Calculated properties

SnC3O8 in P3m1 was studied in r²SCAN, where its unit cell volume (12 atoms) equals 200.1 Å³ and its volume per atom equals 16.67 Å³. Within r²SCAN, Zr5Ni6Sn5 in I-4m2 is found to have a unit cell volume (Z = 2) of 581.1 Å³. Ti2Pt2GeSi in R3m was studied in LDA, where its cell volume (hexagonal axes) equals 600.8 Å³ and its number of formula units Z equals 6. Co5WSi4 in P4/mmm was studied in PET-OMat-S (machine-learned potential), where its unit cell volume (10 atoms) equals 112.0 Å³. Within PBEsol, Mg2ZrTiO6 in Pmm2 is found to have a unit cell volume of 131.3 Å³ and a number of formula units Z of 1. Within PBEsol, LaNiZn in P-62m is found to have a unit cell volume (9 atoms) of 170.8 Å³. Within r2SCAN+rVV10, BaAgSb in I41md is found to have a volume of the unit cell of 377.8 Å³ and a number of formula units Z of 4. Within r2SCAN+D3(BJ), Sn4S4TeSe3 in Pm is found to have a unit-cell volume of 307.1 Å³ and a number of formula units Z of 1.